First-principles data

When stannite-type copper cadmium tin selenide is calculated with r²SCAN, the mean coefficient of linear thermal expansion at 100 K is 5.5 ×10⁻⁶ K⁻¹, the mean coefficient of linear thermal expansion at 200 K is 8.5 ×10⁻⁶ K⁻¹, the mean coefficient of linear thermal expansion at 300 K is 9.3 ×10⁻⁶ K⁻¹, the mean coefficient of linear thermal expansion at 400 K is 9.6 ×10⁻⁶ K⁻¹, the mean coefficient of linear thermal expansion at 500 K is 9.7 ×10⁻⁶ K⁻¹ and the mean coefficient of linear thermal expansion at 700 K is 9.9 ×10⁻⁶ K⁻¹. We ran r²SCAN on B₂Fe₅Si in I4/mcm and found that its mean coefficient of linear thermal expansion at 1000 K is 9.2 ×10⁻⁶ K⁻¹ and its mean coefficient of linear thermal expansion at 1300 K is 9.1 ×10⁻⁶ K⁻¹.